[a learned potential] Ca5In6Al9 (R-3m, No. 166), pair: Al In: cost of the cheapest exchange of two atoms by a learned potential, in cells that it relaxed and DFT didn't = -0.11 eV, height of the lowest other order in the smallest cells, or in any if it lies clearly below the crystal, by a learned potential, in cells that it relaxed and DFT didn't = -7 meV per atom